Calculated properties

Compound  Space group  Functional  Result
Mn8Co15AuSn8  F-43m  r²SCAN  conventional cell volume (Z = 4) 1732 Å³; volume per atom 13.53 Å³
ScFe2BP  I4mm  r²SCAN  cell volume V 120.2 Å³; number of formula units Z 2; volume per atom 12.02 Å³
KSnSb  P3m1  PBEsol+D3  volume of the conventional unit cell 103.8 Å³; number of atoms in the cell 3
Br2Pb  P-3m1  rev-vdW-DF2  unit cell volume (3 atoms) 106.5 Å³